Simulation summary

r²SCAN gives lanthanum cobalt silicide (LaCoSi3) (Cmmm, no. 65) a plasma energy of 2.76 eV, an rms Fermi velocity ⟨v_F²⟩^(1/2) of 3.43 ×10⁵ m/s, a ρ0λ product of 24.0 ×10⁻¹⁶ Ω m², a minimum plasma frequency of 2.06 eV, a largest principal plasma frequency of 3.20 eV and a figure of merit ρλ along the optimal transport axis of 19.2 ×10⁻¹⁶ Ω m².

r2SCAN+SOC predicts that p-type carriers in In4CuSbS8 (R3m, no. 160) (remark: The undoped crystal's own electrons and holes change the coefficient by 10 μV/K or more up to 10²⁰ per cm³ at 300 K, up to 10²⁰ at 600 K and up to 10²¹ at 900 K, and the second set's often at heavier doping and lower temperature too. Those values, of which some even have their sign reversed, hang on the gap, and on giving electrons and holes the same relaxation time. r2SCAN usually makes a gap too narrow. HSE06 gives these bands a gap of 0.36 eV) has a Seebeck coefficient α for a doping density of 1e+18/cm³ at 900 K of -48 uV/K, a Seebeck coefficient α for a doping density of 1e+19/cm³ at 900 K of -42 uV/K, a Seebeck coefficient α for a doping density of 1e+20/cm³ at 900 K of 29 uV/K and a Seebeck coefficient α for a doping density of 1e+21/cm³ at 900 K of 108 uV/K.

PBEsol predicts that Sr2Au intermetallic (Pnnm, no. 58) (+1.2% biaxial strain in the (010) plane) has a lowest zone-center optical phonon frequency (negative if imaginary) of 34.04 cm⁻¹.

r²SCAN gives hafnium tantalum cobalt hydride (HfTaCo2H6) (Amm2, no. 38) a plasma energy of 2.41 eV, an rms Fermi velocity ⟨v_F²⟩^(1/2) of 2.58 ×10⁵ m/s, a ρ0λ product of 23.9 ×10⁻¹⁶ Ω m², a minimum plasma frequency of 1.71 eV, a largest principal plasma frequency of 2.84 eV and a figure of merit ρλ along the optimal transport axis of 18.1 ×10⁻¹⁶ Ω m².

PBEsol predicts that AlGaBP3 (Imm2, no. 44) has an electron band mass of 0.34 m₀.

r²SCAN predicts that sodium beryllium oxide (Na6Be8O11) (P-1, no. 2) has a specific heat at constant volume at 298 K of 1.06 J/(g K).

r²SCAN gives a (001)-oriented surface of strontium copper fluoride (SrCuF4) (I4/mcm, no. 140) (terminated by half a layer of Cu, with 2 F beneath) an E_surf of 0.5 J m⁻².

r²SCAN predicts that a (101)-oriented surface of cesium thallium antimonide (Cs3TlSb2) (C2/m, no. 12) has an E_surf of 0.1 J m⁻².

PBEsol+DMFT predicts that Ir2CoNi intermetallic (C2/m, no. 12) (+0.75% uniaxial strain along [100]) has a maximum dynamically screened moment of a d shell in the paramagnetic state of 0.828 μ_B, a largest instantaneous d-electron local moment of 1.645 μ_B and a m*/m_band of 1.753.

AM05 gives rhodium incorporated on the niobium sublattice in niobium monoxide (Pm-3m, no. 221) (1 in 12) (remark: doubtful: it includes the strain energy of another functional's geometry) a substitution energy of 2.8 eV.

PBEsol predicts that thallium(I) telluride (C2/m, no. 12) (on the lattice of In2Te) has a DOS within ~0.2 eV of EF of 0.265 states/eV per atom.

r²SCAN gives CaLi2As2 (P-3m1) (on the lattice of CaCu2As2) a c-axis resistivity scaling figure of merit (ρ0λ) of 29.53 10⁻¹⁶ Ω m².

B1WC gives ZrSiS4 (I4_1/amd, no. 141) a theoretical E_gap of 2.6 eV.

r²SCAN predicts that francium lithium scandium fluoride (Fr2LiScF6) (Fm-3m, no. 225) has a theoretical direct band gap of 7.18 eV, a theoretical Eg (with SOC) of 6.64 eV and a theoretical minimum direct band gap with spin-orbit coupling of 6.64 eV.

r²SCAN gives Sc4AsTe2Se (P2/m, no. 10) a mean Bader atomic volume of scandium of 11.9 Å³, a mean Bader atomic volume of arsenic of 31.1 Å³, a mean Bader atomic volume of tellurium of 37.2 Å³ and a mean Bader atomic volume of selenium of 30.1 Å³.

r²SCAN predicts that YNiIn2 intermetallic (Cmcm, no. 63) has an electron–phonon coupling constant λ of 0.26, a percentage of the electron-phonon coupling constant λ from the three lowest branches of 21 %, a critical temperature for superconductivity of 0.00 K, an anisotropic Tc of 0.00 K, a renormalized Sommerfeld coefficient γ0(1 + λep) of 4.8 mJ/(K² mol of formula units) and a DOS at EF summed over both spin channels of 0.40 per eV per atom.

vdW-DF2 predicts that lithium tantalum niobium oxide (Li2TaNbO6) (Amm2, no. 38) (+0.5% biaxial strain in the (001) plane) has a theoretical E_gap of 3.0 eV.

r2SCAN+rVV10 gives CaGeSe2 (Pm, no. 6) a theoretical band gap of the nonpolar reference structure of 0.53 eV.

BEEF-vdW predicts that NbMoIr2Co4 intermetallic (Pm, no. 6) (1 + 1 superlattice) has a DOS within ~0.4 eV of EF of 0.942 states/eV per atom.

r2SCAN+rVV10 predicts that Nb3SI3Br4 (P3m1, no. 156) has an exfoliation energy (E_exf) of 16.7 meV/Å², an exfoliation energy per atom of 71 meV/atom, an electrostatic potential step across the monolayer of 0.50 eV and a vertical distance between the top and bottom atoms of a layer of 3.40 Å.

r²SCAN predicts that a neutral tin-on-silicon antisite defect (site 3 of 5) in tin silicide (SnSi3) (P-4m2, no. 115) (24-atom cell, Sn-rich) has a formation energy E_f of 0.5 eV.

r²SCAN predicts that Mg6In12Ga intermetallic (R-3, no. 148) has a gallium 4p occupation number per atom of 2.6 and a gallium 4p band centre (filled states only, Fermi level at zero) of -3.51 eV.

PBEsol gives Zn2LaInSi (I4mm) (remark: without LO-TO splitting) a maximum zone-center phonon frequency (no LO-TO splitting) of 315 cm⁻¹.

r²SCAN gives BaMnPd6 (Fm-3m) a G of 35 GPa and a modulus of elasticity in tension of 95 GPa.